We ran r2SCAN+U on Cr2GeSb4O13 in No. 9 and found that its conventional cell volume (80 atoms) is 956.8 Å³.